Calculations on InS2BrO8 (C2/m) with r²SCAN yield a first-neighbor distance r(S–O) of 1.46 Å, a first-neighbor distance r(Br–O) of 2.06 Å and a first-neighbor distance r(In–O) of 2.11 Å.